formula & symmetry & theory & result \\
\hline
hexagonal CaMn$_{6}$As$_{4}$ & P-6m2, no. 187 & r2SCAN & Ca 3d contribution to N(E$_{F}$) in states per eV per Ca atom 0.044; Mn 3d contribution to N(E$_{F}$) in states per eV per Mn atom 0.11; As 4s contribution to N(E$_{F}$) in states per eV per As atom 0.001; As 4p contribution to N(E$_{F}$) in states per eV per As atom 0.025 \\
monoclinic Ba$_{2}$PtSi & P2$_{1}$/m, no. 11 & r2SCAN & Ba 5d contribution to N(E$_{F}$) in states per eV per Ba atom 0.51; Pt 5d contribution to N(E$_{F}$) in states per eV per Pt atom 0.20; Si 3p contribution to N(E$_{F}$) in states per eV per Si atom 0.35 \\